monoclinic Cu2Al2Te3S (space group C2, no. 5), Al_Cu / hybrid DFT (HSE06) / (2+/0) transition level above the valence band: 1.15 eV / (2+/0) transition level below the conduction band: 0.91 eV / (0/2−) transition level above the valence band: 1.88 eV / (0/2−) transition level below the conduction band: 0.18 eV
orthorhombic Y2Mn3Ge5 (space group Ibam, no. 72) / DFT (r2SCAN) / mean atomic volume: 17.8 Å³ per atom
rhombohedral Zr4NbCN4 (space group R3m, no. 160), +2.4% (0001) biaxial strain / BEEF-vdW (remark: doubtful: the k-mesh, or the interpolation on it, may be too coarse) / mean density of states in a window of roughly ±0.2 eV centred on EF: 0.348 states/eV per atom
hexagonal ErPdIn (space group P-62m, no. 189) / DFT (r2SCAN) / minimum Pd–In interatomic distance: 2.74 angstrom / minimum Er–Pd interatomic distance: 2.99 angstrom